Computed values

| compound | space group | method | result |
|---|---|---|---|
| ordered Ca5Mg0.5Cd0.5 | I4/mmm | MACE-MPA-0 (machine-learned potential) | volume of the unit cell (24 atoms) 918.8 Å³; volume per atom 38.28 Å³ |
| CaCuOS | P63mc | MACE-MPA-0 (machine-learned potential) | volume of the unit cell 133.0 Å³; number of formula units Z 2 |
| BaCaMg4Bi4 | Cmme | r2SCAN | volume of the unit cell 1246 Å³; number of formula units Z 4; volume per atom 31.15 Å³ |
| Y6WO12 | R-3 | HSE06 | volume of the unit cell (hexagonal axes) 765.1 Å³; number of atoms in the cell 57 |
| CsCl-type ruthenium aluminide | - | r2SCAN | volume of the unit cell (Z = 1) 26.51 Å³ |
| calcium iodide (CaI2) | P-3m1 | vdW-DF-cx | volume of the unit cell (Z = 1) 119.0 Å³ |
| ThPdIn | P-62m | r2SCAN | volume of the unit cell (9 atoms) 210.0 Å³; volume per atom 23.33 Å³ |
| HfTeO4 | Pca2_1 | r2SCAN+rVV10 | volume of the unit cell (24 atoms) 295.4 Å³ |